Simulation summary

We ran r²SCAN+rVV10 on the 119Sn Mössbauer spectrum of CsSnSbI₆ (P312, #149) and found that its isomer shift against CaSnO3 or SnO2 (Sn) is 4.08 mm/s, its quadrupole splitting (Sn) is 0.04 mm/s, its field gradient Vzz (Sn) is -0.54 ×10²¹ V/m² and its field gradient's asymmetry (Sn) is 0.00.